DFT results

PbLaPaO2 (space group I4mm, no. 107)
functional: DFT-r2SCAN
4f-projected electron count per La site in the occupied bands: 0.2
normalized first moment of the occupied La 4f projected density of states about EF: -3.39 eV
6d-projected electron count per Pa site in the occupied bands: 1.8
normalized first moment of the occupied Pa 6d projected density of states about EF: -4.85 eV
5f-projected electron count per Pa site in the occupied bands: 1.7
normalized first moment of the occupied Pa 5f projected density of states about EF: -1.91 eV

Heusler LuPd2In
functional: DFT-r2SCAN
5s-projected electron count per In site in the occupied bands: 1.1
normalized first moment of the occupied In 5s projected density of states about EF: -6.17 eV
5p-projected electron count per In site in the occupied bands: 2.3
normalized first moment of the occupied In 5p projected density of states about EF: -2.88 eV

LaAlTe3 (space group Pnma, no. 62)
functional: r²SCAN+rVV10
5d-projected electron count per La site in the occupied bands: 1.9
4f-projected electron count per La site in the occupied bands: 0.2
barycentre of the filled part of the La 4f band referenced to the valence band edge Ev: -1.49 eV
3p-projected electron count per Al site in the occupied bands: 1.9
5s-projected electron count per Te site in the occupied bands: 1.7
barycentre of the filled part of the Te 5s band referenced to the valence band edge Ev: -10.88 eV

Zr3VF15 (space group R-3c, no. 167)
functional: r²SCAN+U
4d-projected electron count per Zr site in the occupied bands: 1.4
barycentre of the filled part of the Zr 4d band referenced to the valence band edge Ev: -6.32 eV
3d-projected electron count per V site in the occupied bands: 2.9
barycentre of the filled part of the V 3d band referenced to the valence band edge Ev: -2.11 eV
2p-projected electron count per F site in the occupied bands: 5.6
barycentre of the filled part of the F 2p band referenced to the valence band edge Ev: -4.74 eV

La2AuGa12 (space group P4/nbm)
functional: DFT-r2SCAN
5d-projected electron count per La site in the occupied bands: 2.1
normalized first moment of the occupied La 5d projected density of states about EF: -2.79 eV
4f-projected electron count per La site in the occupied bands: 0.2
normalized first moment of the occupied La 4f projected density of states about EF: -1.60 eV
5d-projected electron count per Au site in the occupied bands: 9.4
normalized first moment of the occupied Au 5d projected density of states about EF: -6.17 eV

BaSc2Sn2O (space group P4/mmm, no. 123)
functional: DFT-r2SCAN
5p-projected electron count per Ba site in the occupied bands: 6.0
normalized first moment of the occupied Ba 5p projected density of states about EF: -13.20 eV
3d-projected electron count per Sc site in the occupied bands: 1.6
normalized first moment of the occupied Sc 3d projected density of states about EF: -2.10 eV
5s-projected electron count per Sn site in the occupied bands: 1.5
normalized first moment of the occupied Sn 5s projected density of states about EF: -7.12 eV

MgIrPdZn (space group F-43m, no. 216)
functional: DFT-r2SCAN
5d-projected electron count per Ir site in the occupied bands: 8.7
normalized first moment of the occupied Ir 5d projected density of states about EF: -1.99 eV
4d-projected electron count per Pd site in the occupied bands: 9.5
normalized first moment of the occupied Pd 4d projected density of states about EF: -3.11 eV
3d-projected electron count per Zn site in the occupied bands: 10
normalized first moment of the occupied Zn 3d projected density of states about EF: -6.85 eV

BaCaLa2Ru (space group P4/mmm, no. 123)
functional: DFT-r2SCAN
4d-projected electron count per Ru site in the occupied bands: 7.6
normalized first moment of the occupied Ru 4d projected density of states about EF: -2.06 eV

Y4SiS3 (space group Pm-3m, no. 221)
functional: DFT-r2SCAN
4d-projected electron count per Y site in the occupied bands: 2.1
3p-projected electron count per Si site in the occupied bands: 3.2
normalized first moment of the occupied Si 3p projected density of states about EF: -2.11 eV
3p-projected electron count per S site in the occupied bands: 4.7
normalized first moment of the occupied S 3p projected density of states about EF: -5.21 eV

RbK3Cd2Pb2 (space group Pm, no. 6)
functional: DFT-r2SCAN
4p-projected electron count per Rb site in the occupied bands: 6.0
barycentre of the filled part of the Rb 4p band referenced to the valence band edge Ev: -12.60 eV
3p-projected electron count per K site in the occupied bands: 6.0
barycentre of the filled part of the K 3p band referenced to the valence band edge Ev: -15.47 eV
4d-projected electron count per Cd site in the occupied bands: 10
barycentre of the filled part of the Cd 4d band referenced to the valence band edge Ev: -8.98 eV

Ni2CrTi3(PO4)6 (space group R3, no. 146)
functional: r²SCAN+U
3d-projected electron count per Ni site in the occupied bands: 8.2
barycentre of the filled part of the Ni 3d band referenced to the valence band edge Ev: -5.48 eV
3d-projected electron count per Cr site in the occupied bands: 4.0
barycentre of the filled part of the Cr 3d band referenced to the valence band edge Ev: -4.15 eV
3d-projected electron count per Ti site in the occupied bands: 2.0
barycentre of the filled part of the Ti 3d band referenced to the valence band edge Ev: -5.78 eV

CsSnI3 (space group Pnma, no. 62)
functional: r²SCAN+rVV10
5p-projected electron count per Cs site in the occupied bands: 6.0
barycentre of the filled part of the Cs 5p band referenced to the valence band edge Ev: -8.89 eV
5s-projected electron count per Sn site in the occupied bands: 1.9
barycentre of the filled part of the Sn 5s band referenced to the valence band edge Ev: -6.42 eV
5p-projected electron count per Sn site in the occupied bands: 1.7
5p-projected electron count per I site in the occupied bands: 5.4

PrBC (space group P212121, no. 19)
functional: DFT-r2SCAN
5d-projected electron count per Pr site in the occupied bands: 1.9
normalized first moment of the occupied Pr 5d projected density of states about EF: -2.99 eV
2p-projected electron count per B site in the occupied bands: 2.3
2p-projected electron count per C site in the occupied bands: 3.3
normalized first moment of the occupied C 2p projected density of states about EF: -4.31 eV

MgFe3(PO4)3 (space group P1, no. 1)
functional: r²SCAN+U
3d-projected electron count per Fe site in the occupied bands: 6.0
barycentre of the filled part of the Fe 3d band referenced to the valence band edge Ev: -4.65 eV
3p-projected electron count per P site in the occupied bands: 1.0
barycentre of the filled part of the P 3p band referenced to the valence band edge Ev: -6.95 eV
2p-projected electron count per O site in the occupied bands: 5.1
barycentre of the filled part of the O 2p band referenced to the valence band edge Ev: -4.79 eV

Sc4RuInGa2 (space group R-3m, no. 166)
functional: DFT-r2SCAN
5p-projected electron count per In site in the occupied bands: 2.4
normalized first moment of the occupied In 5p projected density of states about EF: -2.86 eV
4s-projected electron count per Ga site in the occupied bands: 1.2
normalized first moment of the occupied Ga 4s projected density of states about EF: -6.88 eV
4p-projected electron count per Ga site in the occupied bands: 2.5
normalized first moment of the occupied Ga 4p projected density of states about EF: -2.68 eV

Y3Ni8Ga (space group R3m)
functional: DFT-r2SCAN
4d-projected electron count per Y site in the occupied bands: 2.4
normalized first moment of the occupied Y 4d projected density of states about EF: -2.71 eV
3d-projected electron count per Ni site in the occupied bands: 8.9
normalized first moment of the occupied Ni 3d projected density of states about EF: -1.90 eV
4s-projected electron count per Ga site in the occupied bands: 1.3
normalized first moment of the occupied Ga 4s projected density of states about EF: -6.86 eV

KCe2N3 (space group P63/mmc, no. 194)
functional: DFT-r2SCAN
3p-projected electron count per K site in the occupied bands: 6.0
barycentre of the filled part of the K 3p band referenced to the valence band edge Ev: -13.97 eV
5d-projected electron count per Ce site in the occupied bands: 1.8
barycentre of the filled part of the Ce 5d band referenced to the valence band edge Ev: -1.95 eV
4f-projected electron count per Ce site in the occupied bands: 0.9
barycentre of the filled part of the Ce 4f band referenced to the valence band edge Ev: -0.79 eV

ZrPd15In4 (space group P4/mmm, no. 123)
functional: DFT-r2SCAN
4d-projected electron count per Zr site in the occupied bands: 2.8
normalized first moment of the occupied Zr 4d projected density of states about EF: -2.99 eV
4d-projected electron count per Pd site in the occupied bands: 9.3
normalized first moment of the occupied Pd 4d projected density of states about EF: -2.56 eV
5s-projected electron count per In site in the occupied bands: 1.1
normalized first moment of the occupied In 5s projected density of states about EF: -5.83 eV

LiCuF3 (space group Cc, no. 9)
functional: r²SCAN+U
3d-projected electron count per Cu site in the occupied bands: 9.1
barycentre of the filled part of the Cu 3d band referenced to the valence band edge Ev: -2.77 eV
2p-projected electron count per F site in the occupied bands: 5.8
barycentre of the filled part of the F 2p band referenced to the valence band edge Ev: -2.99 eV

La2PdZn7 (space group P-4m2)
functional: DFT-r2SCAN
5d-projected electron count per La site in the occupied bands: 2.7
normalized first moment of the occupied La 5d projected density of states about EF: -1.97 eV
4f-projected electron count per La site in the occupied bands: 0.2
normalized first moment of the occupied La 4f projected density of states about EF: -1.45 eV
4d-projected electron count per Pd site in the occupied bands: 9.5
normalized first moment of the occupied Pd 4d projected density of states about EF: -3.14 eV

PbCdIn2Cl6 (space group P4mm, no. 99)
functional: r²SCAN+rVV10
6s-projected electron count per Pb site in the occupied bands: 2.0
barycentre of the filled part of the Pb 6s band referenced to the valence band edge Ev: -6.17 eV
6p-projected electron count per Pb site in the occupied bands: 1.3
4d-projected electron count per Cd site in the occupied bands: 10
barycentre of the filled part of the Cd 4d band referenced to the valence band edge Ev: -7.43 eV
5s-projected electron count per In site in the occupied bands: 2.0

La2Ni3PdSi4 (space group P-4m2)
functional: DFT-r2SCAN
4d-projected electron count per Pd site in the occupied bands: 9.2
normalized first moment of the occupied Pd 4d projected density of states about EF: -4.03 eV
3p-projected electron count per Si site in the occupied bands: 2.9
normalized first moment of the occupied Si 3p projected density of states about EF: -3.23 eV

CsY(SeO4)2 (space group P-3, no. 147)
functional: DFT-r2SCAN
2p-projected electron count per O site in the occupied bands: 4.9
barycentre of the filled part of the O 2p band referenced to the valence band edge Ev: -1.81 eV

SrLaAuTe2S (space group Cmcm, no. 63)
functional: r²SCAN+rVV10
5d-projected electron count per La site in the occupied bands: 2.0
4f-projected electron count per La site in the occupied bands: 0.2
barycentre of the filled part of the La 4f band referenced to the valence band edge Ev: -1.49 eV
5d-projected electron count per Au site in the occupied bands: 9.7
barycentre of the filled part of the Au 5d band referenced to the valence band edge Ev: -3.98 eV
5s-projected electron count per Te site in the occupied bands: 1.8